## BiSbS3 in P2_1/m, 2D sheet, 1 layer
SevenNet-0+D3(BJ) (machine-learned potential) results
cleavage energy: 0.37 J m-2

## Hg2SO4 in C2
r²SCAN, on the structure from HSE06, of the electrons alone, at long wavelengths results
n_r2SCAN: 1.888
r2SCAN birefringence: 0.482
measured: Hg2SO4 (P2/c): refractive index 1.796 (at 589 nm, least principal value)